First-principles data

Task: estimate the r²SCAN result for V6Mo5Pd in Immm, orthorhombic.
Answer: states at the Fermi level 0.52 per eV per atom

Q: What does PET-OMat-S (machine-learned potential) give for the neutral point defect V_Ta in TaRu3 in P63/mmc, hexagonal (24-atom cell, Ru-rich)?
A: The formation energy is 3.14 eV.

Q: What does r²SCAN give for Re5B2P (114) in I4/mcm, tetragonal?
A: The work function is 5.07 eV.

Q: What does r²SCAN give for VCuGaAl in Pmmm, orthorhombic?
A: The permittivity at 633 nm (ε1) is 8.8 and the permittivity at 633 nm (ε2) is 17.

Q: What does r2SCAN+U give for Cs4PbNp3O12 in Im-3m, cubic?
A: The energy above hull is 24 meV/atom and the density is 7.83 g/cm³.

Task: estimate the r²SCAN result for Fe0.76P0.24 glass (remark: a learned potential made the glass).
Answer: density 7.036 g/cm³ and formation energy -0.143 eV/atom

Task: estimate the PBEsol result for Gd4Zr3O12 in P-1.
Answer: strongest infrared line 314 cm-1, strongest infrared line's intensity 3172 km/mol, total infrared intensity 20437 km/mol and highest polar longitudinal frequency 687 cm-1

Q: What does HSE06 give for AgMnO2 in C2/m (-2% biaxial strain in the (100) plane) (remark: not the ground state)?
A: The lowest optical phonon at the zone centre (negative if imaginary) is 76.92 cm⁻¹.

Q: What does r²SCAN give for Ta2Pd3S8 in Pbam?
A: The gap slope with pressure is -97.0 meV/GPa, the computed gap slope with log volume is 2.27 eV, the computed least direct gap slope with log volume is 1.59 eV and the hydrostatic bulk modulus is 23.4 GPa.

Q: What does r²SCAN give for BaSrNCl in R3m, rhombohedral?
A: The density is 4.505 g/cm³, the mean distance to the nearest neighbour is 2.791 Å, the lattice constant a is 3.980 Å and the mean distance from the N site to its 6 nearest neighbours is 2.698 Å.

Q: What does r²SCAN give for TaPdAl in I4mm, tetragonal?
A: The shear modulus is 88.0 GPa, the Young's modulus is 229 GPa, the Poisson ratio is 0.30, the density is 11.3 g/cm³, the hydrostatic bulk modulus is 190 GPa and the universal anisotropy index is 0.47.

Task: estimate the r2SCAN with HSE06 band edges result for Nb on Mo's site in Mo2O4(P2O7) in Pnma (site 4c at 0.25 0.25 0.48).
Answer: emission width at 300 K (electron capture at charge 0) 0.84 eV

Q: What does HSE06 give for the P_Si–H_i pair in HfSiO4 in I41/amd, tetragonal (remark: some electrons of P_Si–H_i(-4) may be the host's own; some electrons of P_Si(-3) may be the host's own)?
A: The binding energy (positive if they attract) (P_Si(-3) + H_i(-1) → P_Si–H_i(-4)) is -0.15 eV.

Q: What does PBEsol+DMFT give for PdCuAsSe in P4/nmm, tetragonal?
A: The largest lasting moment of a d shell in the paramagnet is 0.023 μB, the largest instantaneous moment of a d shell is 0.825 μB and the mass enhancement of the quasiparticles is 1.016.

Q: What does GW (G0W0@r2SCAN) give for CsCl-type SrO?
A: The computed least direct gap is 5.12 eV, the quasiparticle weight at valence top is 0.77, the quasiparticle weight at conduction bottom is 0.84, the computed band gap with spin-orbit coupling is 5.05 eV and the computed least direct gap with spin-orbit coupling is 5.10 eV.
Experiment gives SrO (NaCl type, Fm-3m) a band gap of 6.0 eV (approximate). Experiment gives SrO (phase not stated) a smallest direct gap of 5.79 eV (2 K, at X).

Task: estimate the r2SCAN+U+rVV10 shifted to the HSE06 gap result for K2Fe2Cl7 in C2/m, monoclinic.
Answer: refractive index at long wavelengths 2.02, electronic permittivity 4.07, birefringence at long wavelengths 0.915, birefringence at 589 nm 1.734 and onset of direct absorption at 1 per μm 1.29 eV

Task: estimate the r²SCAN result for ScAlSi2 in I-4m2.
Answer: quadrupole coupling size (Al) 2.29 MHz and highest NQR line (Al) 0.687 MHz

Task: estimate the r2SCAN+rVV10 result for TiW2O8 in P-3m1.
Answer: mean electron effective mass 0.89 m_e

Task: estimate the HSE06 result for BiIBr4 in C2/c.
Answer: computed layer band gap 2.94 eV

Task: estimate the r²SCAN result for Hf3Nb2Ga3 in P63/mcm, hexagonal.
Answer: quadrupole coupling size (Nb) 26.5 MHz, highest NQR line (Nb) 4.42 MHz, field gradient Vzz (Ga) 5.27 ×10²¹ V/m², field gradient's asymmetry (Ga) 0.47, quadrupole coupling size (Ga) 21.8 MHz and highest NQR line (Ga) 11.3 MHz

Q: What does HSE06+SOC give for electrons in Al2Te5 in I4/m?
A: The Seebeck coefficient at 900 K (doping 1e+18 per cm³) is -672 μV/K, the Seebeck coefficient at 900 K (doping 1e+19 per cm³) is -475 μV/K, the Seebeck coefficient at 900 K (doping 1e+20 per cm³) is -290 μV/K and the Seebeck coefficient at 900 K (doping 1e+21 per cm³) is -136 μV/K.

Task: estimate the r²SCAN result for Ra3ZnGe2O8 in P-3m1, trigonal.
Answer: energy above hull 53 meV/atom, cohesive energy 4.97 eV/atom, density 7.60 g/cm³ and formation energy with spin-orbit coupling -2.369 eV/atom

Task: estimate the rev-vdW-DF2 result for C5N4 in R3c, rhombohedral (at 3 GPa).
Answer: volume 11.9 Å³/atom

Q: What does r²SCAN give for ErPdAl in Pnma, orthorhombic?
A: The quadrupole coupling size (Al) is 4.31 MHz and the highest NQR line (Al) is 1.19 MHz.